## Ag2SrSiSe4 in No. 121
revTPSS results
net magnetization: 0.0 μ_B/atom

## HfTlS2F in No. 11
hybrid DFT (HSE06) results
lattice constant a: 7.997 Å
b: 3.694 Å
unit cell dimension c: 8.630 Å
crystallographic density D_x: 6.345 g/cc
nearest-neighbor distance averaged over all atoms: 2.396 Å
lattice angle β of the conventional cell: 106.9 degrees

## InSbSi2Te6 in P312, temperature: 300
Boltzmann equation in PET-MAD, on a structure that the potential relaxed and DFT didn't results
average κ_L at 300 K (MLIP, BTE): 2.05 W/(m K)
κ_L along the highest-κ_L direction (BTE, MLIP, 300 K): 2.74 W/(m K)
κ_L along the lowest-κ direction at 300 K (MLIP, BTE): 0.67 W/(m K)
κ_ph anisotropy ratio (max/min, 300 K, MLFF + BTE): 4.09
Tr(κ_L)/3 of the isotope-pure crystal at 300 K from the phonon Boltzmann equation with an ML interatomic potential: 2.06 W/(m K)
average phonon linewidth as a percentage of frequency at 300 K from a BTE calculation with a machine learning potential (MLP): 2.06 %

## P-4m2 AlInP2 (112) [zincblende (110)]/Ia-3 Lu2O3 (110) heterojunction
r2SCAN+rVV10 with HSE06 band edges results
valence-band offset (AlInP2 minus Lu2O3): 1.67 eV
conduction-band offset (AlInP2 minus Lu2O3): -1.86 eV